First-principles data

Stillinger-Weber (force field) run on zinc sulfide in P4₂/mnm finished: unit-cell volume = 177.2 Å³, number of atoms in the cell = 8, volume per atom = 22.14 Å³
r2SCAN meta-GGA run on ordered Zn₀.₇₅Cd₀.₂₅Te in Amm2 finished: conventional cell volume (16 atoms) = 508.5 Å³
r2SCAN meta-GGA run on ZrNiAg₂ in P1̄ finished: cell volume = 271.2 Å³, number of formula units Z = 4
DFT-LDA run on Co5Mo3 in R32 finished: unit-cell volume (hexagonal axes, Z = 3) = 282.4 Å³